{"formula": "Li2B2Se5", "sg": "C2/c", "xc": "r2SCAN", "electron effective mass m_e* at 15° from the (001) normal [m₀]": 0.51, "m_e* along b [m₀]": 0.76, "electron effective mass along a direction 15° from [100] [m₀]": 2.6}
{"formula": "rhombohedral Cs4Dy3HoSe8", "sg": "R-3m", "xc": "r2SCAN+rVV10", "m_e* (∥ ab) [m₀]": 0.42, "m_e* along c [m₀]": 0.56}